Computed values

AgAu₃C₄N₄S₄ [P1] by PBEsol -> unit-cell volume (Z = 1) 301.2 Å³
Pt₇Sn₈TcS₈ [P1] by r²SCANh -> unit-cell volume (Z = 1) 467.0 Å³, volume per atom 19.46 Å³
hexagonal diamond Si by GFN1-xTB (tight binding) -> unit-cell volume (4 atoms) 88.09 Å³
Pd₅Te [C2/m] by r2SCAN -> unit-cell volume 389.5 Å³, number of atoms in the cell 24
WRuN₂ [P3m1] by PET-OMat-S (machine-learned potential) -> unit-cell volume (4 atoms) 46.16 Å³
Er2CdS4 [Fd-3m] by AM05 -> unit-cell volume (Z = 8) 1360 Å³, volume per atom 24.28 Å³
MoRh [Cmmm] by r²SCAN+D3(BJ) -> unit-cell volume (Z = 4) 115.9 Å³
NaBeAs [P6₃/mmc] by PET-OMat-S (machine-learned potential) -> unit-cell volume (6 atoms) 115.0 Å³
Hf₂RuRh [Fm3̄m] by r²SCAN+D3(BJ)+SOC -> unit-cell volume (Z = 4) 268.7 Å³
Ba₃AsBi [P6₃/mmc] by PET-OMat-S (machine-learned potential) (remark: doubtful: it relaxed to a cell whose proportions differ from the given one's by over 8%) -> unit-cell volume (10 atoms) 429.1 Å³
In₂Ga₃AlAs₆ [Cm] by PET-MAD-S 1.6 (machine-learned potential) -> unit-cell volume 591.5 Å³, number of formula units Z 2, volume per atom 24.65 Å³
SrGa₂ [P6/mmm] by r2SCAN -> unit-cell volume 76.96 Å³, number of formula units Z 1
MoNi [P6̄m2] by PBEsol -> unit-cell volume 25.97 Å³, number of formula units Z 1, volume per atom 12.99 Å³
Sn₄S₇Se [Cm] by SevenNet-l3i5+D3(BJ) (machine-learned potential) -> unit-cell volume 553.8 Å³, number of formula units Z 2
GaAlO₃ [Pna2₁] by HSE06 -> unit-cell volume (Z = 8) 380.0 Å³
CuGe₂Te₄ [P4̄2m] by r²SCAN+rVV10 -> unit-cell volume (Z = 1) 205.7 Å³